First-principles data

Task: estimate the r²SCAN+rVV10 result for C12H12N2O2S2Zn in Fdd2, #43.
Answer: electron density of states mass 6.5 m_e, effective density of conduction states at 300 K 4.1e+20 per cm³, distance to the next conduction band 0.00 eV, hole mass 6.0 m_e, hole density of states mass 10 m_e and effective density of valence states at 300 K 8.1e+20 per cm³

Q: What does r²SCAN+rVV10 with HSE06 band edges give for the AuAl2 (111)/ML WSe2 junction (remark: this method failed a lab check: a barrier's change between two contacts, against spectra)?
A: The electron barrier is 0.732 eV and the hole barrier is 1.017 eV.

Task: estimate the HSE06 + SOC result for electrons in ScGa7N8 in Cm.
Answer: Seebeck coefficient at 900 K (doping 1e+18 per cm³) -444 μV/K, Seebeck coefficient at 900 K (doping 1e+19 per cm³) -251 μV/K and Seebeck coefficient at 900 K (doping 1e+20 per cm³) -94 μV/K

Task: estimate the r²SCAN+U result for TiCoTeO6 in P-31c, #163.
Answer: Neel temperature 14 K, mean field temperature 17 K, Curie Weiss temperature -16 K, magnon bandwidth 3.1 meV, fastest magnon speed 2.0 km/s and slowest magnon speed 1.6 km/s